Computed values

crystal  space group  theory  result
cadmium beryllium telluride (Cd3BeTe4)  I-42m  r2SCAN + SOC  valence split off energy 0.85 eV; valence spin splitting 0.00 meV; conduction spin splitting 0.00 meV
Nowotny–Juza LiZnN  -  r2SCAN + SOC  valence split off energy 0.022 eV; valence spin splitting 0.00 meV; conduction spin splitting 0.00 meV
lanthanum titanium oxide (La4Ti3O12)  R-3  r2SCAN + SOC  valence split off energy 0.11 eV; valence spin splitting 0.00 meV; valence spin splitting coefficient α 0.00 eV Å; conduction spin splitting 0.00 meV; conduction spin splitting coefficient α 0.00 eV Å
scandium nickel arsenide (ScNiAs)  F-43m  r2SCAN + SOC  valence split off energy 0.084 eV; valence spin splitting 0.00 meV; conduction spin splitting 0.00 meV; conduction spin splitting coefficient α 0.06 eV Å
Ga2GeTe  I-42d  r2SCAN + SOC  valence split off energy 0.52 eV; valence spin splitting 0.00 meV; valence spin splitting coefficient α 0.08 eV Å; conduction spin splitting 0.00 meV; conduction spin splitting coefficient α 0.09 eV Å
cesium magnesium zinc phosphide (CsMgZn3P3)  Pmm2  r2SCAN + SOC  valence split off energy 0.057 eV; valence spin splitting 4 meV; valence spin splitting coefficient α 0.22 eV Å; conduction spin splitting 0.00 meV
ZnAlPSe  R3m  r2SCAN + SOC  valence split off energy 0.21 eV; valence spin splitting 0.00 meV; conduction spin splitting 0.00 meV
SrZn3Ti4O12  Im-3  r2SCAN + SOC  valence split off energy 0.015 eV; valence spin splitting 0.00 meV; valence spin splitting coefficient α 0.00 eV Å; conduction spin splitting 0.00 meV; conduction spin splitting coefficient α 0.00 eV Å